monoclinic AuGeNbO5 (Cm) by r²SCAN -> net moment per formula unit 0.00 μB
monoclinic C4H9Br3FMnN (P21) by r²SCAN+rVV10 -> magnetic moment per formula unit 0.00 μB
Mn2IrCo2PdGa2 (P-4m2) by BEEF-vdW (remark: another spin order may be lower) -> total magnetic moment per formula unit 9.12 μB
cubic NiGeSe (P213) by r²SCAN -> total spin moment 0.00 μB/formula unit
tetragonal Ti2NbB2 (P4/mbm) by r²SCAN -> magnetic moment 0.00 μB/formula unit
LiTiPtGa (P4/nmm) by r²SCAN -> total magnetic moment 0.00 μB per formula unit
FeSbO3 (Cmc21) by r²SCAN+U -> M_tot 0.00 μB per formula unit
orthorhombic LaInBi2 (Cmcm) by r²SCAN -> magnetic moment per formula unit 0.00 μB
NiFeHfO5 (Cc) by r²SCAN+U -> total spin moment 0.00 μB per formula unit
cubic CrMnPtZn (F-43m) by r²SCAN -> magnetic moment per formula unit 0.83 μB
triclinic (P4NHS4)(NH3) (P1) by r²SCAN+D4 -> total spin moment per formula unit 0.00 μB
tetragonal CrPd4 (I4/m) by mBEEF (remark: not the ground state) -> magnetic moment 3.50 μB/formula unit
tetragonal SiO2 (I-42d) by r²SCAN+rVV10 -> net magnetic moment 0.00 μB per formula unit
orthorhombic OsGe (Pnma) by r²SCAN -> total spin moment per formula unit 0.00 μB
triclinic V4O3(PO4)2 (P-1) by r²SCAN+rVV10 -> net magnetic moment 0.00 μB/formula unit
orthorhombic NiO(OH) (Fdd2) by r²SCAN -> magnetic moment per formula unit 1.0 μB
monoclinic KBi2FeO6 (P21) by r²SCAN -> magnetic moment per formula unit 0.00 μB
Fe4N (Cmce) by r²SCAN -> net magnetic moment 10.88 μB per formula unit
rhombohedral BiSn4AsTe4 (R-3m) by r²SCAN+rVV10 -> net magnetic moment 0.00 μB per formula unit
Ti8ON7 (Fm-3m) by r²SCAN -> total magnetic moment per formula unit 0.00 μB
Sc2Ni3Al4Si6 (I4/mmm) by r²SCAN -> magnetic moment 0.00 μB/formula unit
trigonal NaMg6Hf11Cd3ZnB30 (P31m) by r²SCAN -> total spin moment 0.00 μB/formula unit
trigonal La6Ir2Ag (P-31m) by r²SCAN -> total magnetic moment 0.00 μB/formula unit
cubic V2ReO7 (Pa-3) by HSE06 -> magnetic moment 0.00 μB/formula unit